DFT results

BiBa2CsO5 (Immm, orthorhombic) | r²SCAN shifted to the HSE06 gap | long-wavelength refractive index: 2.00 | high-frequency dielectric constant: 3.98 | optical constant n at 589 nm: 2.07 | long-wavelength birefringence: 0.067 | optical birefringence at 589 nm: 0.075 | Abbe number Vd: 17
NiCo2Zr2 (Immm, orthorhombic), biaxially strained by +1.6% in the (001) plane, cell otherwise fixed | r²SCAN | density of states within about 0.2 eV of the Fermi energy: 1.127 states/eV per atom | strain energy: 7.825 meV/atom | mean in-plane stress σ∥ (positive = tensile): 5.228 GPa
Mo3S4 (R-3, rhombohedral), uniaxial strain ∥ [1-100]: -2.25% | CHGNet 0.3.0 (machine-learned potential) | strain energy: 0.766 meV/atom | σ (uniaxial, tension positive): -0.488 GPa
tetragonal WO3 (P4/ncc, tetragonal) | r²SCAN | average QTAIM atomic volume of W: 8.9 Å³ | average QTAIM atomic volume of O: 14.6 Å³
NiVTe (P-3m1) | r²SCAN+rVV10 | nickel 3d occupation number per atom: 8.9 | mean energy of the filled nickel 3d states measured from the Fermi level: -2.43 eV | vanadium 3d occupation number per atom: 4.0 | mean energy of the filled vanadium 3d states measured from the Fermi level: -2.22 eV | tellurium 5s occupation number per atom: 1.8 | mean energy of the filled tellurium 5s states measured from the Fermi level: -12.42 eV
β-PbO, Li_{Pb} center | r²SCAN+rVV10 with HSE06 band edges (remark: further charges may be stable) | number of unpaired electrons in the 0 charge state: 1 | number of unpaired electrons in the -1 charge state: 0.00
K2TeS2 (Cmc21, orthorhombic) | r²SCAN+rVV10 | density: 3.13 g/cm^3 | energy above the convex hull of competing phases: -27 meV/atom | atomisation energy per atom: 3.08 eV/atom
Hf2ON2 (P1, triclinic) | r²SCAN | cohesive energy including spin-orbit coupling: 7.36 eV/atom
WIn4O5 (P-3m1, trigonal) | r²SCAN | V/N: 15 Å³/atom
NiCo5 (Cm, monoclinic) | r²SCAN | calculated energy band gap: 0.0 eV
WMn (Pm-3m) | r²SCAN | maximum atomic magnetic moment μ_max: 2.24 Bohr magnetons | saturation magnetisation μ_0M_s: 0.56 T | magnitude of the spin polarization at the Fermi level: 62 % | energy change from FM to the most stable non-FM ordering: 38.3 meV per magnetic atom
WOBr4 (I4), O vacancy | HSE06 (remark: further charges may be stable) | E(+2/+1) - E_VBM: 1.21 eV | E_CBM - E(+2/+1): 0.59 eV
Ba2MnZn2As2O2 (I4/mmm) | r²SCAN | EFG asymmetry (Zn): 0.00 | Zn quadrupolar coupling magnitude: 2.06 MHz | highest ν_NQR(Zn): 0.619 MHz | main component Vzz of the EFG tensor at As: 1.01 ×10²¹ V/m² | EFG asymmetry (As): 0.00 | As quadrupolar coupling magnitude: 7.63 MHz
Zn2Ni9Cr (P4/mmm, tetragonal) | r²SCAN | incompressibility: 194 GPa
K4Cu4SeS3 (Imm2), -2.4% biaxial strain in the (010) plane | DD-RSH-CAM | calculated energy band gap: 2.0 eV
FeCu3Na4O8 (R-3m, rhombohedral) | r²SCAN+U | Néel transition temperature: 172 K | T_ord (mean field): 380 K | paramagnetic Curie–Weiss temperature: 244 K | magnon bandwidth: 191 meV | max. magnon speed: 2.0 km s⁻¹ | lowest magnon velocity: 1.1 km s⁻¹
Fe6Co2CaSr7O24 (Amm2, orthorhombic) | HSE06 | calculated bandgap Eg for a single spin orientation: 1.24 eV
ThZrGe2NbN7 (Cmm2), (110) surface | r²SCAN | γ_surf: 1.1 J/m^2
Sn3Zr5B (P63/mcm, hexagonal) | r²SCAN | phonon free energy at 50 K: 34 meV/atom | phonon free energy at 100 K: 31 meV/atom | phonon free energy at 200 K: 13 meV/atom | phonon free energy at 298 K: -15 meV/atom | phonon free energy at 600 K: -144 meV/atom | phonon free energy at 1000 K: -375 meV/atom
Pt13B2 (P-1, triclinic) | r²SCAN | plasma energy ħω_p: 6.88 eV | Fermi velocity vF (rms): 7.02 ×10⁵ m/s | ρλ: 7.72 ×10⁻¹⁶ Ω m² | minimum plasma frequency: 6.52 eV | maximum plasma energy ħω_p: 7.14 eV | electrical resistivity times electron mean free path (ρ·λ) for transport along the best axis: 7.32 ×10⁻¹⁶ Ω m²
Hf2ZrBi (P21/m) | r²SCAN | closest Zr–Bi contact distance: 2.98 angstrom | distance between nearest hafnium atoms: 3.01 angstrom
GaFeLa2O6 (P21/c, monoclinic) | HSE06 | V/N: 12 Å³/atom
Fe2YBa3O9 (P3m1, trigonal) | r²SCAN+U | closest Fe–O contact distance: 1.81 angstrom | closest Y–O contact distance: 2.14 angstrom | closest Ba–O contact distance: 2.76 angstrom
In2AsP (P-4m2, tetragonal), absolute temperature 600 K | r²SCAN+rVV10 | phonon frequency below which 50% of the heat is carried: 35 cm-1 | phonon frequency below which 90% of the heat is carried: 72 cm-1
YSeF (P63mc, hexagonal) | SevenNet-0 (machine-learned potential) | incompressibility: 57 GPa
KH2F4 (P-1, triclinic) | r²SCAN+rVV10 | closest H–F contact distance: 0.98 angstrom | closest K–F contact distance: 2.69 angstrom
LuAcNa2Te4 (P2/m, monoclinic) | rMS-RPBEl | V/N: 35 Å³/atom
AuIrSr6 (C2/m, monoclinic) | r²SCAN+rVV10 | shear modulus of elasticity: 10.2 GPa | E-modulus: 25.6 GPa | ν: 0.26 | density: 4.42 g/cm^3 | incompressibility K: 17.1 GPa | AU: 0.71
BeY3CrS7 (P63), P substituting for S (site 2 of 3), 1 in 14 | TASK (remark: not the ground state) | total spin moment ms of the cell: 5 Bohr magnetons | largest local magnetic moment (spin contribution): 3.228 Bohr magnetons
Sc6CN2 (C2/m, monoclinic) | r²SCAN | interband ε2 at 0.5 eV: 19 | interband ε2 at 0.75 eV: 13 | interband ε2 at 1 eV: 14 | interband ε2 at 1.25 eV: 19 | interband ε2 at 1.5 eV: 15 | interband ε2 at 2 eV: 8.7
Ag6W3O20Te4 (C2/c, monoclinic), Mn_{Te} center, 8f site at (0.08, 0.36, 0.04), in equilibrium with the host's decomposition products | r²SCAN with HSE06 band edges | defect formation energy at the valence band maximum (q = -2): 6.82 eV | defect formation energy at the valence band maximum (q = -3): 10.89 eV
UK2Si6O15 (C2/c, monoclinic) | r²SCAN+U | potassium 3p occupation number per atom: 6.0 | DOS-weighted average of E − E_VBM over occupied K 3p states: -13.86 eV | uranium 6d occupation number per atom: 1.4 | DOS-weighted average of E − E_VBM over occupied U 6d states: -5.39 eV | uranium 5f occupation number per atom: 2.7 | DOS-weighted average of E − E_VBM over occupied U 5f states: -1.11 eV